NaO6Te2 in Fd-3m / MACE-MPA-0 (machine-learned potential) / conventional cell volume (72 atoms) 1155 Å³
AlIn3N4 in R3m / PET-OMat-S (machine-learned potential) / cell volume (hexagonal axes) 352.3 Å³ / number of formula units Z 3
CaZr4N6 in Cmcm / r2SCAN / volume of the unit cell 572.9 Å³ / number of atoms in the cell 44 / volume per atom 13.02 Å³
Al2PtRh in P4/mmm / PET-OMat-S (machine-learned potential) / volume of the unit cell (4 atoms) 56.59 Å³ / volume per atom 14.15 Å³
Ac2GaLaN3 in Cmc21 / r2SCAN / unit cell volume 564.5 Å³ / number of formula units Z 4
PdSe3Te3Ti2 in R3 / rVV10 / volume of the conventional unit cell (hexagonal axes, 27 atoms) 688.6 Å³
MoTi5 in P-3m1 / SevenNet-0 (machine-learned potential) / cell volume V (6 atoms) 99.57 Å³
CaIrLa in I4mm / BLYP / unit cell volume (Z = 2) 178.9 Å³
YZn2Zr in Fm-3m / SevenNet-l3i5 (machine-learned potential) / unit cell volume (16 atoms) 330.2 Å³ / volume per atom 20.64 Å³
Ba2Pb in Pnma / PBE / conventional cell volume 556.4 Å³ / number of formula units Z 4
Cl6In2NaY in R3 / SevenNet-0 (machine-learned potential) / unit cell volume (hexagonal axes, 30 atoms) 912.3 Å³
CdPdRa in P-62m / PBE / conventional cell volume (9 atoms) 265.1 Å³
La2S2Se in Pnma / r2SCAN / cell volume V 524.2 Å³ / number of formula units Z 4
Mg2SnGeN4 in Pc / r2SCAN / conventional cell volume 205.1 Å³ / number of formula units Z 2
GaGeHSr in P3m1 / LDA / cell volume V 71.92 Å³ / number of atoms in the cell 4
Hg5S3Te2 in R3m / r2SCAN / volume of the unit cell (hexagonal axes) 890.5 Å³ / number of formula units Z 3
AsGa3N3Sb in Cm / PBEsol / unit-cell volume 240.6 Å³ / number of formula units Z 2 / volume per atom 15.04 Å³
AsO6SbSr in P312 / LAK / volume of the unit cell (Z = 1) 122.9 Å³
AgLuSSe in I41md / r2SCAN / unit cell volume 357.0 Å³ / number of formula units Z 4
Ge3SiTi4 in Cm / MACE-MPA-0 (machine-learned potential) / unit cell volume 275.3 Å³ / number of formula units Z 2
Rb2KNb3O9 in P3m1 / OFR2 / unit-cell volume (Z = 1) 199.3 Å³
Cl4La4S3Se in Pm / SevenNet-l3i5 (machine-learned potential) / volume of the conventional unit cell 294.1 Å³ / number of atoms in the cell 12 / volume per atom 24.51 Å³
SiSnZn5 in P4/mmm / r2SCAN / cell volume V 121.6 Å³ / number of formula units Z 1 / volume per atom 17.37 Å³
IrMgNiSn in I-4m2 / r2SCAN / unit cell volume (Z = 2) 121.3 Å³ / volume per atom 15.16 Å³
tetragonal barium dicarbide / r2SCAN / unit cell volume 138.8 Å³ / number of atoms in the cell 6
CaGa4Ti2 in I4/mmm / AM05 / conventional cell volume (Z = 2) 241.8 Å³
anti-CdI2-type ditantalum carbide / PBEsol / unit cell volume 40.83 Å³ / number of formula units Z 1
CuNbS2 in P63mc / HSE06 / unit-cell volume 130.5 Å³ / number of atoms in the cell 8
Cu3Al5 in Pmm2 / LDA / cell volume V (8 atoms) 108.9 Å³
AgAuSb4 in P21/c / r2SCAN+rVV10 / unit cell volume (12 atoms) 302.4 Å³ / volume per atom 25.20 Å³
InP in P-6m2 / SevenNet-l3i5 (machine-learned potential) / unit cell volume (Z = 1) 44.38 Å³ / volume per atom 22.19 Å³
Ge4La3Rh4 in I4/mmm / r2SCAN / volume of the unit cell (Z = 2) 453.2 Å³